Calculated properties

Pt2Ga3Ge [Pnma] by r2SCAN, for the best-conducting or the mean polarisation (remark: above a zero of ε1 at 5.60 eV that is too damped to count) -> energy of the lowest-lying plasmon mode for the most conducting or the mean polarization 15.64 eV
tetragonal Sr₂SiO₃Cl₂(101) surface [I4/m, tetragonal], terminated by Sr over OCl by r²SCAN -> displacement of surface strontium atoms away from the middle of the slab -0.34 Å
monoclinic C₁₉H₁₃CoNO₅ [C2/c, monoclinic] by r2SCAN+rVV10 -> absolute value of eQV_zz/h at the cobalt nucleus 114 MHz, highest nuclear quadrupole resonance frequency of cobalt 24.0 MHz
La5Sn3N [C2/m] by HSE -> theoretical bandgap 0.00 eV
rhombohedral Y₂Ni₃Ge [R-3m, rhombohedral] by r²SCAN -> ρλ product along the least favorable axis 15.0 ×10⁻¹⁶ Ω m²
HgCdPCl2 [C2/m] by r2SCAN+rVV10 -> electron effective mass 0.41 m₀
monoclinic Na₂NpMoO₆ [P2₁/c, monoclinic] by r²SCAN -> m*h,∥c 2.3 m₀, hole eff. mass (b direction) 3.1 m₀
orthorhombic Mg₃Nb₂O₈ [Cmce, orthorhombic] by r²SCAN -> conduction-band Fröhlich electron–phonon coupling constant 4.15, electron polaron binding energy Ep 355 meV, mean energy of the longitudinal polar phonons 81 meV